Compound; Symmetry; Functional; Powder-averaged static SHG coefficient [pm/V]; max. static d_eff (all polarizations parallel) [pm/V]
KAsS2; Cc; r²SCAN, static, by perturbation theory; 6.31; 15.43